DFT results

ordered Cd0.5Zn0.5Te in Pmc21 by Stillinger-Weber (force field) => conventional cell volume (8 atoms) 248.5 Å³
Mg3Zn16AlO(OH)20F19 in P1 by r²SCAN => volume of the unit cell 705.6 Å³, number of atoms in the cell 80
ZrMoN2 in P-6m2 by GGA-PBE => cell volume V (Z = 1) 44.17 Å³
PtAu5 in Cmmm by HSE => volume of the unit cell 205.5 Å³, number of formula units Z 2, volume per atom 17.13 Å³
Si3Ge2Sn in P3m1 by GGA-PBEsol => volume of the conventional unit cell (Z = 1) 138.5 Å³
T2-Al2MgC2 by r2SCAN+rVV10 => conventional cell volume 56.75 Å³, number of formula units Z 1
CoSc2 in I4/mcm by r²SCAN => unit cell volume 221.5 Å³, number of formula units Z 4
BiCu2TlCl6 in R-3 by SevenNet-0 (machine-learned potential) => volume of the conventional unit cell (hexagonal axes) 909.9 Å³, number of formula units Z 3
CrAs (chromium arsenide) in P63/mmc by r²SCAN => unit cell volume (Z = 2) 66.84 Å³, volume per atom 16.71 Å³
Ge3Sb2Se2STe3 in Cm by PET-MAD-S 1.6 (machine-learned potential) => cell volume 639.9 Å³, number of formula units Z 2, volume per atom 29.09 Å³
SnPdSe3 in P21/m by r2SCAN+D3(BJ)-ATM => volume of the conventional unit cell (Z = 2) 231.8 Å³
Sr2AlNbO6 (strontium aluminum niobate) in P4/mmm by SevenNet-l3i5 (machine-learned potential) => volume of the conventional unit cell 125.0 Å³, number of atoms in the cell 10
PbMgLi2 in P63/mmc by RPBE => cell volume V 188.5 Å³, number of atoms in the cell 8, volume per atom 23.56 Å³
Ga5Al3N4As4 in R3m by GGA-PBEsol => conventional cell volume (hexagonal axes) 789.6 Å³, number of atoms in the cell 48
corundum-type indium oxide by DFT-LDA => unit cell volume (hexagonal axes, 30 atoms) 373.3 Å³
MgZnAl in P-62m by revTPSS => unit cell volume 154.0 Å³, number of atoms in the cell 9
CdMgLi2Sb2 in P-4m2 by GGA-PBEsol => unit cell volume 144.8 Å³, number of formula units Z 1
RhPd2Be2 in I4/mmm by r²SCAN => cell volume V 116.7 Å³, number of atoms in the cell 10
Ga2Ni5Sb in I4/mmm by r²SCAN => unit cell volume (Z = 2) 196.6 Å³
MoBaO3 in C2221 by r2SCAN+U => unit-cell volume 576.8 Å³, number of formula units Z 8
Si2BP in P-4m2 by r²SCAN => conventional cell volume (4 atoms) 61.00 Å³
SnMo2Se5 in P21/c by r2SCAN+rVV10 => unit-cell volume (Z = 8) 1455 Å³
Rb2NaLiSe2 in Ibam by r2SCAN+rVV10 => volume of the conventional unit cell (24 atoms) 676.6 Å³
BeTe in P42/mnm by r²SCAN => unit cell volume (8 atoms) 190.6 Å³
Li3Te in Pm-3m by HISS+SOC => unit cell volume 72.75 Å³, number of formula units Z 1
TaHf2N2 in R3m by GGA-PBEsol => unit cell volume (hexagonal axes) 195.0 Å³, number of atoms in the cell 15
Ti2O3 in C2/c by r2SCAN+U => volume of the conventional unit cell 216.8 Å³, number of atoms in the cell 20
PbBe2P2O8 in P21/c by r2SCAN+rVV10 => conventional cell volume (52 atoms) 600.6 Å³
Ag2PdMo in P21/m by r²SCAN => cell volume V (16 atoms) 262.1 Å³
WAlO4 in Pmmm by r²SCAN => unit cell volume (12 atoms) 122.9 Å³, volume per atom 10.24 Å³
MgDyLaBaS5 in Cmc21 by GGA-PBE => volume of the unit cell 888.5 Å³, number of atoms in the cell 36
AuAgPd2 in P2/m by SevenNet-l3i5 (machine-learned potential) => volume of the conventional unit cell 66.57 Å³, number of atoms in the cell 4